Calculated properties

Calculations on α-Li2O (gap: HSE06, wavelength: 355, thickness: 500) with r2SCAN yield a theoretical Kane energy of the transition across the least direct gap of 7.04 eV.